Computed values

| Crystal | Symmetry | Case | Method | Remark | Result |
|---|---|---|---|---|---|
| BaW2TeO9 | P2_1, monoclinic | n-type conduction | HSE06+SOC | - | Seebeck coefficient at 300 K (doping 1e+18 per cm³) -717 μV/K; Seebeck coefficient at 300 K (doping 1e+19 per cm³) -519 μV/K; Seebeck coefficient at 300 K (doping 1e+20 per cm³) -323 μV/K; Seebeck coefficient at 300 K (doping 1e+21 per cm³) -140 μV/K |
| BaAg2SiSe2S2 | C2, monoclinic | hole transport | HSE06+SOC | - | Seebeck coefficient at 300 K (doping 1e+18 per cm³) 379 μV/K; Seebeck coefficient at 300 K (doping 1e+19 per cm³) 191 μV/K; Seebeck coefficient at 300 K (doping 1e+20 per cm³) 58 μV/K |
| AgZn3GaS5 | P1, triclinic | hole transport | HSE06+SOC | - | Seebeck coefficient at 300 K (doping 1e+18 per cm³) 565 μV/K; Seebeck coefficient at 300 K (doping 1e+19 per cm³) 369 μV/K; Seebeck coefficient at 300 K (doping 1e+20 per cm³) 192 μV/K; Seebeck coefficient at 300 K (doping 1e+21 per cm³) 70 μV/K |
| Rb2SeCl6 | Fm-3m, cubic | n-type conduction | r2SCAN+SOC | - | Seebeck coefficient at 300 K (doping 1e+18 per cm³) -537 μV/K; Seebeck coefficient at 300 K (doping 1e+19 per cm³) -340 μV/K; Seebeck coefficient at 300 K (doping 1e+20 per cm³) -158 μV/K; Seebeck coefficient at 300 K (doping 1e+21 per cm³) -43 μV/K |
| Ag2MgSiS4 | I-4, tetragonal | hole transport | HSE06+SOC | - | Seebeck coefficient at 300 K (doping 1e+18 per cm³) 635 μV/K; Seebeck coefficient at 300 K (doping 1e+19 per cm³) 437 μV/K; Seebeck coefficient at 300 K (doping 1e+20 per cm³) 249 μV/K; Seebeck coefficient at 300 K (doping 1e+21 per cm³) 105 μV/K |
| delafossite YCuO2 | R-3m | holes | HSE06+SOC | - | Seebeck coefficient at 300 K (doping 1e+18 per cm³) 756 μV/K; Seebeck coefficient at 300 K (doping 1e+19 per cm³) 558 μV/K; Seebeck coefficient at 300 K (doping 1e+20 per cm³) 360 μV/K; Seebeck coefficient at 300 K (doping 1e+21 per cm³) 166 μV/K |
| SbOF3 | P-1, triclinic | hole transport | r2SCAN+SOC | The holes are so heavy that they may hop rather than move in bands, which the calculation assumes | Seebeck coefficient at 300 K (doping 1e+18 per cm³) 751 μV/K; Seebeck coefficient at 300 K (doping 1e+19 per cm³) 553 μV/K; Seebeck coefficient at 300 K (doping 1e+20 per cm³) 354 μV/K; Seebeck coefficient at 300 K (doping 1e+21 per cm³) 157 μV/K |
| BeSiAsP | Cc, monoclinic | n-type conduction | HSE06+SOC | - | Seebeck coefficient at 300 K (doping 1e+18 per cm³) -493 μV/K; Seebeck coefficient at 300 K (doping 1e+19 per cm³) -297 μV/K; Seebeck coefficient at 300 K (doping 1e+20 per cm³) -121 μV/K; Seebeck coefficient at 300 K (doping 1e+21 per cm³) -34 μV/K |
| aluminium thiophosphate (AlPS4) | I222, orthorhombic | n-type conduction | r2SCAN+SOC | - | Seebeck coefficient at 300 K (doping 1e+18 per cm³) -516 μV/K; Seebeck coefficient at 300 K (doping 1e+19 per cm³) -320 μV/K; Seebeck coefficient at 300 K (doping 1e+20 per cm³) -140 μV/K; Seebeck coefficient at 300 K (doping 1e+21 per cm³) -37 μV/K |
| ordered CuBSe0.5S1.5 | C2, monoclinic | n-type conduction | HSE06+SOC | - | Seebeck coefficient at 300 K (doping 1e+18 per cm³) -383 μV/K; Seebeck coefficient at 300 K (doping 1e+19 per cm³) -194 μV/K; Seebeck coefficient at 300 K (doping 1e+20 per cm³) -69 μV/K; Seebeck coefficient at 300 K (doping 1e+21 per cm³) -33 μV/K |
| SrSb2O4 | C2/m | holes | HSE06+SOC | - | Seebeck coefficient at 300 K (doping 1e+18 per cm³) 596 μV/K; Seebeck coefficient at 300 K (doping 1e+19 per cm³) 398 μV/K; Seebeck coefficient at 300 K (doping 1e+20 per cm³) 202 μV/K; Seebeck coefficient at 300 K (doping 1e+21 per cm³) 49 μV/K |
| ordered Ba0.8Sr0.2F2 | I4/m, tetragonal | n-type conduction | r2SCAN+SOC | - | Seebeck coefficient at 300 K (doping 1e+18 per cm³) -409 μV/K; Seebeck coefficient at 300 K (doping 1e+19 per cm³) -218 μV/K; Seebeck coefficient at 300 K (doping 1e+20 per cm³) -72 μV/K; Seebeck coefficient at 300 K (doping 1e+21 per cm³) -27 μV/K |